MoFeB2 [Amm2] / r2SCAN / ω_p 4.65 eV / root-mean-square Fermi velocity 4.43 ×10⁵ m/s / resistivity–mean free path product (ρλ) 10.7 ×10⁻¹⁶ Ω m² / ω_p,min 4.47 eV / highest plasma frequency ω_p in any direction 4.89 eV / best-axis ρλ 8.93 ×10⁻¹⁶ Ω m²
Y3IrPtIn3 [P-6] / r2SCAN / ω_p 4.16 eV / root-mean-square Fermi velocity 5.37 ×10⁵ m/s / resistivity–mean free path product (ρλ) 16.3 ×10⁻¹⁶ Ω m² / ω_p,min 3.72 eV / highest plasma frequency ω_p in any direction 4.93 eV / best-axis ρλ 12.1 ×10⁻¹⁶ Ω m²
Fe5Pt4 [I4/mmm] / r2SCAN / ω_p 5.57 eV / root-mean-square Fermi velocity 5.50 ×10⁵ m/s / resistivity–mean free path product (ρλ) 11.6 ×10⁻¹⁶ Ω m² / ω_p,min 5.41 eV / highest plasma frequency ω_p in any direction 5.87 eV / best-axis ρλ 8.30 ×10⁻¹⁶ Ω m²
YbIrIn5 [P4/mmm] / r2SCAN / ω_p 4.40 eV / root-mean-square Fermi velocity 6.78 ×10⁵ m/s / resistivity–mean free path product (ρλ) 18.0 ×10⁻¹⁶ Ω m² / ω_p,min 3.98 eV / highest plasma frequency ω_p in any direction 4.60 eV / best-axis ρλ 16.5 ×10⁻¹⁶ Ω m²
Pd6Ag5Zn [Cmmm] / r2SCAN / ω_p 5.98 eV / root-mean-square Fermi velocity 7.48 ×10⁵ m/s / resistivity–mean free path product (ρλ) 11.7 ×10⁻¹⁶ Ω m² / ω_p,min 5.93 eV / highest plasma frequency ω_p in any direction 6.06 eV / best-axis ρλ 11.0 ×10⁻¹⁶ Ω m²
La9Sn3N2 [P-3m1] / r2SCAN / ω_p 2.57 eV / root-mean-square Fermi velocity 3.02 ×10⁵ m/s / resistivity–mean free path product (ρλ) 24.3 ×10⁻¹⁶ Ω m² / ω_p,min 2.32 eV / highest plasma frequency ω_p in any direction 2.70 eV / best-axis ρλ 22.1 ×10⁻¹⁶ Ω m²
YFe4Ge2 [P42/mnm] / r2SCAN / ω_p 3.41 eV / root-mean-square Fermi velocity 3.66 ×10⁵ m/s / resistivity–mean free path product (ρλ) 18.3 ×10⁻¹⁶ Ω m² / ω_p,min 3.11 eV / highest plasma frequency ω_p in any direction 3.94 eV / best-axis ρλ 15.0 ×10⁻¹⁶ Ω m²
Pd5Au2Zn2 [C2/m] / r2SCAN / ω_p 5.06 eV / root-mean-square Fermi velocity 6.64 ×10⁵ m/s / resistivity–mean free path product (ρλ) 13.6 ×10⁻¹⁶ Ω m² / ω_p,min 4.58 eV / highest plasma frequency ω_p in any direction 5.59 eV / best-axis ρλ 11.4 ×10⁻¹⁶ Ω m²
MgNiSi [Pnma] / r2SCAN / ω_p 4.64 eV / root-mean-square Fermi velocity 5.67 ×10⁵ m/s / resistivity–mean free path product (ρλ) 14.1 ×10⁻¹⁶ Ω m² / ω_p,min 3.42 eV / highest plasma frequency ω_p in any direction 5.64 eV / best-axis ρλ 9.88 ×10⁻¹⁶ Ω m²
YCo6Si4 [P-6m2] / r2SCAN / ω_p 2.36 eV / root-mean-square Fermi velocity 2.29 ×10⁵ m/s / resistivity–mean free path product (ρλ) 22.8 ×10⁻¹⁶ Ω m² / ω_p,min 2.05 eV / highest plasma frequency ω_p in any direction 2.89 eV / best-axis ρλ 17.1 ×10⁻¹⁶ Ω m²
ZrNbSnC [P-3m1] / r2SCAN / ω_p 4.44 eV / root-mean-square Fermi velocity 6.00 ×10⁵ m/s / resistivity–mean free path product (ρλ) 16.3 ×10⁻¹⁶ Ω m² / ω_p,min 2.41 eV / highest plasma frequency ω_p in any direction 5.17 eV / best-axis ρλ 12.3 ×10⁻¹⁶ Ω m²
Zr2ZnSi2 [C2/m] / r2SCAN / ω_p 2.05 eV / root-mean-square Fermi velocity 3.27 ×10⁵ m/s / resistivity–mean free path product (ρλ) 44.7 ×10⁻¹⁶ Ω m² / ω_p,min 1.82 eV / highest plasma frequency ω_p in any direction 2.18 eV / best-axis ρλ 41.5 ×10⁻¹⁶ Ω m²
YZrIr4 [F-43m] / r2SCAN / ω_p 3.58 eV / root-mean-square Fermi velocity 3.67 ×10⁵ m/s / resistivity–mean free path product (ρλ) 14.4 ×10⁻¹⁶ Ω m²
Ti3PtC [R-3c] / r2SCAN / ω_p 2.67 eV / root-mean-square Fermi velocity 3.60 ×10⁵ m/s / resistivity–mean free path product (ρλ) 25.2 ×10⁻¹⁶ Ω m² / ω_p,min 2.39 eV / highest plasma frequency ω_p in any direction 2.81 eV / best-axis ρλ 23.3 ×10⁻¹⁶ Ω m²
SrLaSi2 [Cmcm] / r2SCAN / ω_p 2.08 eV / root-mean-square Fermi velocity 4.19 ×10⁵ m/s / resistivity–mean free path product (ρλ) 49.4 ×10⁻¹⁶ Ω m² / ω_p,min 1.83 eV / highest plasma frequency ω_p in any direction 2.48 eV / best-axis ρλ 37.3 ×10⁻¹⁶ Ω m²
Fe3Rh3Ir2 [Pmmm] / r2SCAN / ω_p 3.60 eV / root-mean-square Fermi velocity 3.00 ×10⁵ m/s / resistivity–mean free path product (ρλ) 12.7 ×10⁻¹⁶ Ω m² / ω_p,min 2.99 eV / highest plasma frequency ω_p in any direction 3.91 eV / best-axis ρλ 11.4 ×10⁻¹⁶ Ω m²